| Compound | Space group | Case | Theory | Remark | Result |
|---|---|---|---|---|---|
| ordered Mg0.75Cd0.25O | Pmmm | 600 K | r2SCAN | - | median phonon mean free path for heat conduction 9.6 nm; median speed of heat-carrying phonons 3.9 km/s; median phonon scattering time for heat-carrying modes 2.5 ps |
| MoSeS | P-3m1 | - | r2SCAN and r2SCAN+rVV10 | - | electronic contribution to the dielectric constant 12.3; ionic dielectric constant ε_ion 0.21; index of refraction 3.51; double refraction 1.474; below-bandgap Fresnel reflectance 0.310; electronic polarisability 11.1 Å³ per formula unit |
| ordered VI1.5Br0.5 | C2/m | - | r2SCAN+U+rVV10 | - | in-plane electron mass 2.0 m₀; electron density-of-states effective mass 5.4 m₀; conduction band effective density of states N_c at 300 K 3.2e+20 per cm³; gap to the next-higher conduction band in the same spin channel 0.00 eV; effective hole mass 9.6 m₀; in-plane hole effective mass 7.8 m₀ |
| AuCs6Cl5 | C2/m | - | r2SCAN+rVV10 | - | cesium 5p occupation number per atom 6.0; Cs 5p-band center vs. VBM (occupied states) -7.14 eV; gold 5d occupation number per atom 10; Au 5d-band center vs. VBM (occupied states) -1.02 eV; chlorine 3p occupation number per atom 5.8; Cl 3p-band center vs. VBM (occupied states) -1.57 eV |
| Se2Cl2 | P2_1/c | - | r2SCAN+rVV10 | - | max. phonon frequency 343 cm^-1; highest zone-center longitudinal optical phonon frequency 343 cm^-1; average phonon frequency ⟨ω⟩ 140 cm^-1; Θ_D from the first moment of the phonon DOS 269 K; maximum phonon gap 127 cm^-1; zero-point vibrational energy (ZPVE) 26.1 meV atom⁻¹ |
| Ni0.625Mg0.375TiO3 | R-3 | random alloy | r2SCAN+U | - | formation energy -2.77 eV atom⁻¹ |
| InCuPd4 | P3m1 | - | SevenNet-0 (machine-learned potential) | - | lowest zone-centre optic mode frequency (negative when imaginary) 45.17 cm^-1 |
| C3H8N4O2 | P2_1/c | - | r2SCAN+rVV10 | - | elastic stiffness C44 13.7 GPa; elastic stiffness C55 6.1 GPa; elastic stiffness C66 6.0 GPa; elastic stiffness C15 -0.7 GPa; elastic stiffness C25 -0.1 GPa; elastic stiffness C35 4.4 GPa |
| Ni2Pd | I4/mmm | - | PBEsol | - | minority-spin electron-phonon coupling constant λ 0.43; minority-spin transport electron-phonon coupling constant 0.47 |
| Al2Co2Sc | I4/mmm | - | WC | - | density of states N(E) averaged over approximately E_F ± 0.4 eV 0.661 states/eV per atom |
| Ni7V | P-6m2 | - | r2SCAN | - | V/N 10.7 Å³ per atom |
| half-Heusler RuTaSb | - | Ge-on-Sb substitution | r2SCAN with HSE06 band edges | - | (0/−) acceptor level above the valence band 0.01 eV; (0/−) acceptor level below the conduction band 1.28 eV |
| KB3S5 | P1 | [010] axis strained uniaxially by +1.2% | GW (G₀W₀@HSE06) | - | calculated E_g^dir 4.739 eV |
| AlSc2B6 | Pbam | - | r2SCAN | - | elastic stiffness C44 135 GPa; elastic stiffness C55 127 GPa; elastic stiffness C66 239 GPa |
| NiTe2Se2 | C2/m | - | r2SCAN+rVV10 | - | principal component of the electric field gradient at the selenium site 32.5 ×10²¹ V/m²; quadrupole asymmetry parameter for selenium 0.72 |
| CoRh2Ir8 | C2/m | - | r2SCAN | - | g(E_F) 0.97 per eV per atom |
| Cd2MgS3 | Imm2 | mobile electrons | HSE06 with spin–orbit coupling | - | Seebeck coefficient at 900 K and a carrier concentration of 1e+18 cm⁻³ -442 μV K⁻¹; Seebeck coefficient at 900 K and a carrier concentration of 1e+19 cm⁻³ -250 μV K⁻¹; Seebeck coefficient at 900 K and a carrier concentration of 1e+20 cm⁻³ -94 μV K⁻¹ |
| Hf2MgO5 | Cmcm | - | HSE06 | - | calculated minimum direct energy gap 6.46 eV |
| Ag3SrGe | P4/nmm | - | r2SCAN | - | elastic shear modulus 22.3 GPa; modulus of elasticity in tension 59.7 GPa; Poisson ratio (ν) 0.34; theoretical density 7.21 g/cm^3; bulk modulus under hydrostatic loading 61.3 GPa; A^U 0.53 |
| Na3Sn2ClF6 | R-3c | Sb on Sn's site | r2SCAN with HSE06 band edges | - | (+/0) donor level above the valence band 3.00 eV; (+/0) donor level below the conduction band 1.23 eV; (0/−) acceptor level above the valence band 3.30 eV; (0/−) acceptor level below the conduction band 0.93 eV |
| Pb2CaS3 | P-3m1 | - | HISS | without LO-TO splitting | top zone-centre optical mode 277 cm^-1 |
| molybdenite (MoS2) | P6_3/mmc | Na-on-Mo substitution | r2SCAN+rVV10 with HSE06 band edges | further charges may be stable | ZPL energy for hole capture by the -2 charge state 0.93 eV; Franck–Condon relaxation energy on hole trapping by the -2 charge state 0.05 eV; vertical emission energy for radiative hole capture by the -2 state 0.88 eV; emission FWHM at 300 K for hole capture in charge state -2 0.12 eV |
| CrCsSe2(11-20) surface | R-3m | 3.9 Å thin film | r2SCAN+rVV10 | doubtful: it includes the strain energy of another functional's geometry | surface energy σ 0.36 J/m^2 |
| VNb3S6 | P6_322 | - | r2SCAN | - | Nb root mean square displacement (1D RMSD) at 298 K 0.057 Å; V root mean square displacement (1D RMSD) at 298 K 0.066 Å; S root mean square displacement (1D RMSD) at 298 K 0.067 Å |